Computed values

La6O6(O2)5 (space group C2/m) / r2SCAN+rVV10 / cell volume V (Z = 2) 627.4 Å³ / volume per atom 14.26 Å³
B20 CoSi (space group P213) / vdW-DF2 / conventional cell volume (Z = 4) 92.30 Å³
SnGe (space group R-3m) / DFT-LDA / unit cell volume (hexagonal axes) 338.1 Å³ / number of formula units Z 6 / volume per atom 28.18 Å³
PbZnO2 (space group Pnnm) / DFT (r2SCAN) / volume of the unit cell (Z = 12) 865.4 Å³ / volume per atom 18.03 Å³
KEuMo2O8 (space group P-1) / DFT (r2SCAN) / unit cell volume (Z = 2) 347.3 Å³ / volume per atom 14.47 Å³
cubic LaAlO3 (space group Pm-3m) / MS2 / unit cell volume (5 atoms) 53.74 Å³
WHfMo2Se8 (space group Pmm2) / rev-vdW-DF2 / volume of the unit cell (Z = 1) 262.3 Å³
beryllonite (NaBePO4) (space group P21/c) / r2SCAN0 / unit-cell volume (84 atoms) 881.2 Å³ / volume per atom 10.49 Å³
BaRaPb2F8 (space group P4/mmm) / hybrid DFT (HSE06) / conventional cell volume (Z = 1) 229.9 Å³
NiMoN2 (space group P63/mmc) / DFT (r2SCAN) / unit cell volume (8 atoms) 75.36 Å³
Co7GeB16O32 (space group C2) / r2SCAN+U / volume of the unit cell 903.8 Å³ / number of atoms in the cell 112
Li2RaSnSe4 (space group I-42m) / DFT (PBEsol) / conventional cell volume (Z = 2) 436.1 Å³ / volume per atom 27.25 Å³